Computed values

Task: estimate the r2SCAN+rVV10 result for FrCu$_{2}$BrCl$_{2}$ (P2$_{1}$/m).
Answer: energy above the ground-state hull 5 meV atom⁻¹, ρ$_{calc}$ 5.29 g/cm3 and DFT+SOC formation energy -1.105 eV/atom

Q: What does GW (G₀W₀@r2SCAN) give for Sr$_{3}$DyRhO$_{6}$ (R$\bar{3}$c) (remark: 4f levels left out)?
A: The calculated bandgap energy is 4.24 eV.